| compound | space group | functional | remark | density [g/cm³] |
|---|---|---|---|---|
| SnBi | P4/nmm | r2SCAN+rVV10 | elastically unstable | 8.77 |